[r2SCAN] Sn2 Ti1 V5 in P4̄m2: reflectance (450 nm) = 51 %, reflectance (550 nm) = 55 %, reflectance (633 nm) = 54 %, reflectance (650 nm) = 54 %
[PBEsol] Al4 Co1 Pt3 in R3, at p = 3 GPa: lowest optical phonon at the zone centre (negative if imaginary) = 101.2 cm⁻¹
[HSE06] B-Ta₂O₅, boron on the oxygen site, 8f lattice site located at 0.11, 0.45, 0.97: transition level above valence band (+3/0) = 4.13 eV, transition level below conduction band (+3/0) = 0.58 eV
[r2SCAN with HSE06 band edges] high-temperature Y(BH₄)₃, calcium on the yttrium site, equilibrated with the crystal's decomposition phases: formation energy with Fermi level in mid gap = 3.67 eV